formula, space group, case, method, remark, result
AlCr2Se4, No. 227, -, r2SCAN with spin–orbit coupling, -, "orbital moments (spins along a, Cr) -0.007 μB; orbital moments (spins along a, Se) 0.003 μB"
K2CuSi4O10, No. 11, -, r2SCAN+U, -, largest spin moment within a sphere 0.74 μB; best other order less best altermagnet -0.2 meV per magnetic atom
SrCu2O2, I41/amd, -, r2SCAN, -, Frohlich coupling (hole) 2.7; Frohlich coupling (electron) 1.3
YFeSi, No. 129, -, r2SCAN, -, volume 18.4 Å³ per atom
tetragonal YSi2(101)/tetragonal CuAlS2(101) Schottky contact, -, -, r2SCAN+rVV10 with HSE06 band edges, this method failed a lab check: a barrier's change between two metals on one substrate, electron barrier 1.69 eV; hole barrier 1.45 eV
HfWBaOx glass (Hf:W:Ba = 50:27:23), -, -, r2SCAN+rVV10, a learned potential made the glass, harmonic heat capacity (100 K) 0.138 J/(g K); harmonic heat capacity (150 K) 0.191 J/(g K); harmonic heat capacity (200 K) 0.231 J/(g K); harmonic heat capacity (250 K) 0.261 J/(g K); harmonic heat capacity (300 K) 0.284 J/(g K); harmonic heat capacity (400 K) 0.314 J/(g K)
Au8In3Sn, No. 8, -, r2SCAN, -, bulk modulus 85 GPa
Ta2Al3, No. 63, pressure: 15 GPa, r2SCAN, -, volume 15.0 Å³ per atom
Ca2Mn3O8, No. 12, -, r2SCAN+U, -, electron density of states mass 3.7 m_e; effective density of conduction states at 300 K 1.8e+20 per cm³; distance to the next conduction band of its spin 0.26 eV; distance to the conduction bottom of the other spin 0.67 eV; hole mass 6.9 m_e; hole density of states mass 5.8 m_e
Sr2ErRuO6 double perovskite, -, evaluated at temperature T = 300 K, r2SCAN, -, median free path (heat carriers) 23 nm; median speed (heat carriers) 2.8 km/s; median lifetime (heat carriers) 7.3 ps
Pd7ZnAs2, No. 139, -, r2SCAN, -, field gradient Vzz (Zn) -0.36 ×10²¹ V/m²; field gradient's asymmetry (Zn) 0.00; quadrupole coupling size (Zn) 1.06 MHz; highest NQR line (Zn) 0.319 MHz; field gradient Vzz (As) -2.42 ×10²¹ V/m²; field gradient's asymmetry (As) 0.00
CuSiSbS, No. 160, -, r2SCAN, -, lowest optical phonon at the zone centre (negative if imaginary) 62.85 cm⁻¹
Sr3CaO4, Pm-3m, holes, HSE06 with spin–orbit coupling, -, Seebeck coefficient at 600 K (doping 1e+18 per cm³) 820 μV/K; Seebeck coefficient at 600 K (doping 1e+19 per cm³) 622 μV/K; Seebeck coefficient at 600 K (doping 1e+20 per cm³) 426 μV/K; Seebeck coefficient at 600 K (doping 1e+21 per cm³) 245 μV/K
W2CrRh9, No. 123, -, r2SCAN, -, field gradient Vzz (W) -0.69 ×10²¹ V/m²; field gradient's asymmetry (W) 0.00; field gradient Vzz (Cr) 0.49 ×10²¹ V/m²; field gradient's asymmetry (Cr) 0.00; quadrupole coupling size (Cr) 1.79 MHz; highest NQR line (Cr) 0.894 MHz
In5PAs4, R3m, -, PET-OMAD-S+D3(BJ) (machine-learned potential), without LO-TO splitting, highest zone-center phonon frequency 322 cm⁻¹
Ag2HgGeTe3Se, No. 8, -, HSE06 with spin–orbit coupling, -, undoped conductivity over relaxation time (300 K) 0.00044 ×10¹⁸ per Ω m s; undoped conductivity over relaxation time (600 K) 0.052 ×10¹⁸ per Ω m s; undoped conductivity over relaxation time (900 K) 0.37 ×10¹⁸ per Ω m s